Calculated properties

Q: What does r2SCAN meta-GGA give for La3Ir3O11 (space group Pn-3)?
A: The magnetic moment is 0.03 μB per atom.

Task: estimate the r2SCAN meta-GGA result for Rh substituting for Co (14-fold site) in RuCo2Ni2Al5 (space group Cm) (1 in 6) (remark: doubtful: it includes the strain energy of another functional's geometry).
Answer: energy of substitution -1.18 eV

Task: estimate the r2SCAN meta-GGA result for the 119Sn Mössbauer resonance in monoclinic CaSnP₂O₈ (space group C2/c).
Answer: Sn Mössbauer shift δ (w.r.t. CaSnO₃ or SnO₂) -0.14 mm/s, Mössbauer quadrupole splitting of tin 0.63 mm/s, Sn-site V_zz -7.17 ×10²¹ V/m² and Sn quadrupolar asymmetry parameter η_Q 0.57

Task: estimate the r2SCAN with spin–orbit coupling result for Cs3MnBr5 (space group I4/mcm).
Answer: anisotropy constant K -0.019 MJ/m³, magnetic anisotropy energy (MAE) -0.042 meV per magnetic atom and spin contribution to the magnetization 0.17 T